Al4P2AsSb (P-42m) by r2SCAN meta-GGA -> minimum optical phonon frequency ω_min at the Γ point (imaginary modes negative) 94.84 cm⁻¹, average linear thermal expansion coefficient at 300 K 3.813 ppm/K, Grüneisen constant γ at 300 K 0.564, Cp(300 K) 172.56 J/(mol K), S at 298.15 K 200.32 J/(mol K)